Simulation summary

When amorphous Si74C13N13 at 2.398 g/cm³ is calculated with r²SCAN+rVV10 (remark: a learned potential made the glass), the pressure is -4.7 GPa.